Simulation summary

Task: estimate the r²SCAN+rVV10 result for I41/amd ZrSiO4(100) on Pnma Ca3AsN(110).
Answer: work of separation 0.954 J/m², shortest distance across 2.36 Å and interface dipole 1.06 eV